First-principles data

CaInKSb2 in Cmme, #67
functional: r²SCAN+rVV10
total spin moment per formula unit: 0.00 μB

La4AuZn in Pnma
functional: r²SCAN
total spin moment per formula unit: 0.49 μB

Rh4PbAs3 in Imm2
functional: r²SCAN
total spin moment per formula unit: 0.00 μB

TiMnFe4 in F-43m
functional: vdW-DF2
remark: doubtful
total spin moment per formula unit: 9.89 μB

Co4Ge2P7S3 in P1, #1
functional: r²SCAN
total spin moment per formula unit: 0.00 μB

ScCo4Si in P-6m2
functional: r²SCAN
remark: another spin order may be lower
total spin moment per formula unit: 5.67 μB

Cu3Li4NbO8 in C2/m, #12
functional: HSE06
remark: another spin order may be lower
total spin moment per formula unit: 4.0 μB

H2Si3Sr3 in Cmcm, #63
functional: PBEsol
total spin moment per formula unit: 0.00 μB

purple plague (AuAl2) in Fm-3m
functional: r²SCAN
total spin moment per formula unit: 0.00 μB

BaP2V in P4/nmm, #129
functional: SOGGA
total spin moment per formula unit: 0.4 μB

O4TiV in P-42_1m, #113
functional: PBE
remark: other calculations of this phase find no net moment
total spin moment per formula unit: 1.00 μB

tetragonal Ge3Nb5
functional: HSE06
total spin moment per formula unit: 0.00 μB